Formula  Space group  Theory  CIELAB lightness L*  a*  CIELAB b* (+ yellow, − blue)  Metric chroma C*ab
LaGaGe  P3m1  r2SCAN meta-GGA  74  1  0.00  1
CrAgAl2  P4/mmm  r2SCAN meta-GGA  77  -2  1  3
Gd-Ir-Cu compound Gd2Ir2Cu  Immm  r2SCAN meta-GGA  75  0.00  1  1
La-Mg-Ni compound LaMg2Ni3  P6/mmm  r2SCAN meta-GGA  76  -1  0.00  1